Computed values

| compound | symmetry | functional | width of the hyperbolic energy window [eV] | chroma in the L*a*b* color space | perceptual lightness L* | color coordinate a* | b* | smallest principal plasma frequency ħω_p [eV] |
|---|---|---|---|---|---|---|---|---|
| HfSiSe | P4/nmm | DFT (r2SCAN) | 0.37 | 5 | 64.9 | -1 | -5 | 1.27 |
| LuSi$_{2}$ | #63 | DFT (r2SCAN) | 0.00 | 5 | 75 | 4 | 3 | 3.43 |
| YNi2Si2 | I4/mmm | r2SCAN+rVV10 | 0.00 | 8 | 70 | 8 | 2 | 4.61 |
| Bi$_{2}$Sc$_{5}$ | #63 | DFT (r2SCAN) | 0.00 | 3 | 67.7 | 3 | -2 | 0.81 |
| Nd$_{2}$LaCaTe$_{4}$ | #123 | DFT (r2SCAN) | 0.00 | 26 | 38 | 20 | -17 | 4.61 |
| SnRhY | #189 | DFT (r2SCAN) | 0.00 | 3 | 75 | -3 | 1 | 2.80 |
| PtBaGe$_{3}$ | #107 | DFT (r2SCAN) | 0.00 | 3 | 76 | 2 | -2 | 3.99 |
| FeNbSi | #62 | r2SCAN+rVV10 | 0.00 | 3 | 77 | 0.00 | 3 | 2.38 |
| GaMgTm | #189 | DFT (r2SCAN) | 0.00 | 2 | 83 | -1 | 2 | 1.49 |
| BiTi$_{3}$Te | #11 | DFT (r2SCAN) | 0.00 | 4 | 73 | 2 | 3 | 1.13 |